First-principles data

Within OFR2, dizirconium silicide (Zr2Si) [P63/mmc] is found to have a unit cell volume of 111.9 Å³ and a number of atoms in the cell of 6.
AuRu3Y4 [P4/mmm] was studied in r2SCAN, where its unit cell volume equals 162.6 Å³, its number of formula units Z equals 1 and its volume per atom equals 20.33 Å³.
In2CuAu [P-3m1] was studied in PET-OMat-S (machine-learned potential), where its unit cell volume equals 85.20 Å³ and its number of atoms in the cell equals 4.
Within PET-OMat-S (machine-learned potential), Ga2CuHf6 [P-62m] is found to have a unit cell volume of 176.4 Å³ and a number of formula units Z of 1.
AuInGeTe4 [I-4] was studied in r2SCAN, where its unit cell volume (Z = 2) equals 455.8 Å³.
Within MACE-MPA-0 (machine-learned potential), Au5Hf [C2/m] is found to have a unit cell volume of 221.2 Å³ and a number of formula units Z of 2.
Within r2SCAN+D4, Rb4SeTe [R-3m] is found to have a unit cell volume (hexagonal axes) of 850.0 Å³ and a number of formula units Z of 3.
Within PBE, Sc2BiLaO6 [P3m1] is found to have a unit cell volume of 140.1 Å³, a number of atoms in the cell of 10 and a volume per atom of 14.01 Å³.